Simulation summary

Q: What does PET-OMat-S (machine-learned potential) give for Al3N2P (P31m)?
A: The Voigt–Reuss–Hill shear modulus is 78.75 GPa, the VRH Young's modulus is 197.7 GPa, the elastic stiffness coefficient c11 is 243.6 GPa, the elastic stiffness coefficient c12 is 83.99 GPa, the elastic stiffness coefficient c13 is 73.28 GPa and the elastic stiffness coefficient c33 is 264.5 GPa.

Q: What does DFT-HSE06 give for the Sc_Hf–Ti_Hf complex in HfO2 (Pca21) (remark: the host may rearrange around Sc_Hf–Ti_Hf(+2); the host may rearrange around Sc_Hf(+1); the host may rearrange around Ti_Hf(+2))?
A: The pairing energy (positive means attraction) for Fermi level at the host's own trapped hole's level is -0.05 eV.

Task: estimate the DFT-r2SCAN result for Ra2CeRuO6 (Fm-3m).
Answer: minimum Ru–O interatomic distance 2.01 angstrom, minimum Ce–O interatomic distance 2.25 angstrom and minimum Ra–O interatomic distance 3.01 angstrom

Task: estimate the DFT-r2SCAN result for Ca2AgIn8 (P4/mmm).
Answer: Drude plasma frequency 5.95 eV, Fermi velocity vF (rms) 9.06 ×10⁵ m/s, ρλ 13.3 ×10⁻¹⁶ Ω m², smallest intraband plasma frequency 5.27 eV, largest principal value of ωp 6.26 eV and ρλ along the most favorable axis 12.5 ×10⁻¹⁶ Ω m²